Computed values

Ga$_2$AuBaGe in P4mm by r²SCAN -> wavelength (dip in reflectance) 460 nm, reflectance (dip in reflectance) 49 %
AlNi$_4$La in P$\bar{6}$m2 by r²SCAN -> wavelength (dip in reflectance) 400 nm, reflectance (dip in reflectance) 47 %
Cu$_2$LaCa in P6$_3$/mmc by r²SCAN -> wavelength (dip in reflectance) 490 nm, reflectance (dip in reflectance) 41 %
Cu$_2$YB$_2$C in I4/mmm by r²SCAN -> wavelength (dip in reflectance) 460 nm, reflectance (dip in reflectance) 38 %
Mg4InSn4 in I4/m by r²SCAN -> wavelength (dip in reflectance) 510 nm, reflectance (dip in reflectance) 79 %
Pt$_3$Ir$_3$Zr$_2$ in Pmmm by r²SCAN -> wavelength (dip in reflectance) 580 nm, reflectance (dip in reflectance) 49 %
NaCl-type LaAs by r²SCAN+rVV10 -> wavelength (dip in reflectance) 490 nm, reflectance (dip in reflectance) 30 %
Ag$_2$CuSc$_3$ in P4/mmm by r²SCAN -> wavelength (dip in reflectance) 510 nm, reflectance (dip in reflectance) 31 %
AuPd$_6$La in P4/mmm by r²SCAN -> wavelength (dip in reflectance) 570 nm, reflectance (dip in reflectance) 45 %
Pd$_2$CaGe in Pnma by r²SCAN -> wavelength (dip in reflectance) 650 nm, reflectance (dip in reflectance) 48 %
Al$_4$PtIr$_3$La$_2$ in P$\bar{4}$m2 by r²SCAN -> wavelength (dip in reflectance) 560 nm, reflectance (dip in reflectance) 47 %
SrIn3Ga2 in Immm by r²SCAN -> wavelength (dip in reflectance) 710 nm, reflectance (dip in reflectance) 63 %
Rh$_2$ZrHf$_3$ in P4mm by r²SCAN -> wavelength (dip in reflectance) 720 nm, reflectance (dip in reflectance) 52 %
MgRhGe in I4/mmm by r²SCAN -> wavelength (dip in reflectance) 550 nm, reflectance (dip in reflectance) 44 %
La2Co in R-3m by r²SCAN -> wavelength (dip in reflectance) 700 nm, reflectance (dip in reflectance) 54 %
NiLaO$_2$ in P4/mmm by r²SCAN+U -> wavelength (dip in reflectance) 600 nm, reflectance (dip in reflectance) 18 %
Sc3Pd3Ge2Si in P-62m by r²SCAN -> wavelength (dip in reflectance) 480 nm, reflectance (dip in reflectance) 39 %
OsSc$_3$O in Cmcm by r²SCAN -> wavelength (dip in reflectance) 400 nm, reflectance (dip in reflectance) 43 %
GaZnPdMn in F$\bar{4}$3m by r²SCAN -> wavelength (dip in reflectance) 520 nm, reflectance (dip in reflectance) 35 %
RuVTa$_2$ in P4/mmm by r²SCAN -> wavelength (dip in reflectance) 520 nm, reflectance (dip in reflectance) 51 %
Ga$_3$AgSr in I$\bar{4}$m2 by r²SCAN -> wavelength (dip in reflectance) 670 nm, reflectance (dip in reflectance) 48 %
CuHf$_2$Sb$_3$ in P$\bar{4}$m2 by r²SCAN -> wavelength (dip in reflectance) 410 nm, reflectance (dip in reflectance) 40 %
Sc$_4$Sb$_3$As in Cmmm by r²SCAN -> wavelength (dip in reflectance) 540 nm, reflectance (dip in reflectance) 41 %
In$_2$Pd$_3$Mg$_2$ in R$\bar{3}$m by r²SCAN -> wavelength (dip in reflectance) 390 nm, reflectance (dip in reflectance) 34 %
La4CoZn3 in P4/mmm by r²SCAN -> wavelength (dip in reflectance) 620 nm, reflectance (dip in reflectance) 55 %
La$_3$N$_2$ in R$\bar{3}$m by r²SCAN+rVV10 -> wavelength (dip in reflectance) 460 nm, reflectance (dip in reflectance) 20 %
NbVCTe2 in P3m1 by r²SCAN+rVV10 -> wavelength (dip in reflectance) 520 nm, reflectance (dip in reflectance) 42 %
Zn$_6$AgPd in P$\bar{6}$m2 by r²SCAN -> wavelength (dip in reflectance) 550 nm, reflectance (dip in reflectance) 41 %
Pd$_3$LaO$_4$ in Pm$\bar{3}$n by r²SCAN -> wavelength (dip in reflectance) 670 nm, reflectance (dip in reflectance) 28 %
BaAu6Sb2 in P4/mmm by r²SCAN -> wavelength (dip in reflectance) 670 nm, reflectance (dip in reflectance) 51 %
ZrPtCu4 in F-43m by r²SCAN -> wavelength (dip in reflectance) 750 nm, reflectance (dip in reflectance) 28 %
Ba2RhAg in Amm2 by r²SCAN -> wavelength (dip in reflectance) 490 nm, reflectance (dip in reflectance) 47 %